DFT results

Within r2SCAN, hexagonal SrP (space group #187) is found to have a volume of the conventional unit cell (4 atoms) of 115.4 Å³. tetragonal LaCuAuSn2 (space group #119) was studied in HSE06, where its volume of the conventional unit cell (10 atoms) equals 232.3 Å³ and its volume per atom equals 23.23 Å³. Within r2SCAN+rVV10, FeB (space group Cmcm) is found to have a volume of the conventional unit cell of 64.04 Å³, a number of formula units Z of 4 and a volume per atom of 8.004 Å³. Within AM05, tetragonal CuGa3P2Se2 (space group #115) is found to have a volume of the conventional unit cell of 167.1 Å³ and a number of atoms in the cell of 8. Within r2SCAN+rVV10, orthorhombic SrPd2In (space group #62) is found to have a volume of the conventional unit cell (Z = 4) of 360.0 Å³. Within PET-OMat-S (machine-learned potential), orthorhombic ZrNbTi2Si4 (space group #47) is found to have a volume of the conventional unit cell (8 atoms) of 128.0 Å³. monoclinic Al2B2AsBi3 (space group #5) was studied in r2SCAN, where its volume of the conventional unit cell (Z = 2) equals 380.2 Å³. Within r2SCAN, MnSi6C5N2 (space group Cmc21) is found to have a volume of the conventional unit cell of 584.1 Å³, a number of atoms in the cell of 56 and a volume per atom of 10.43 Å³. tetragonal AlBAs2 (space group #115) was studied in r2SCAN, where its volume of the conventional unit cell equals 144.3 Å³, its number of atoms in the cell equals 8 and its volume per atom equals 18.04 Å³. Within r2SCAN, orthorhombic AgGa3 (space group #25) is found to have a volume of the conventional unit cell (Z = 1) of 71.52 Å³ and a volume per atom of 17.88 Å³. CuAlTeSe (space group Cc) was studied in r2SCAN+rVV10, where its volume of the conventional unit cell (16 atoms) equals 385.1 Å³. Within PET-OMat-S (machine-learned potential), Ba2Bi2O5 (space group Ima2) is found to have a volume of the conventional unit cell (Z = 4) of 731.0 Å³. rhombohedral YAlO3 (space group #155) was studied in vdW-DF-cx, where its volume of the conventional unit cell (hexagonal axes, Z = 6) equals 344.0 Å³. hexagonal Nb4Co6GaGe (space group #187) was studied in PBEsol, where its volume of the conventional unit cell (24 atoms) equals 306.3 Å³ and its volume per atom equals 12.76 Å³. orthorhombic RhPt3 (space group #47) was studied in r2SCAN, where its volume of the conventional unit cell (4 atoms) equals 59.96 Å³. Within r2SCAN, monoclinic SrIn4 (space group #12) is found to have a volume of the conventional unit cell (Z = 4) of 569.2 Å³ and a volume per atom of 28.46 Å³.